Simulation summary

BaAgPoF in P4/nmm, no. 129 by r²SCAN+rVV10 => energy above hull 0.0 meV/atom, cohesive energy 4.26 eV/atom, density 7.67 g/cm³, formation energy with spin-orbit coupling -2.032 eV/atom
LiTi(CO$_3$)(PO$_4$) in P2$_1$, no. 4 by DFT-r2SCAN => energy above hull 46 meV/atom, cohesive energy 5.77 eV/atom, density 2.34 g/cm³
KNbO3 in P4mm by DFT-r2SCAN => energy above hull 0.0 meV/atom, cohesive energy 5.94 eV/atom, density 4.60 g/cm³; vs measured: KNbO3 (orthorhombic, Amm2): density = 4.621 g/cm³ (single crystal)
BaAc$_2$I$_8$ in C2/m, no. 12 by r²SCAN+rVV10 => energy above hull 62 meV/atom, cohesive energy 3.81 eV/atom, density 5.49 g/cm³, formation energy with spin-orbit coupling -1.831 eV/atom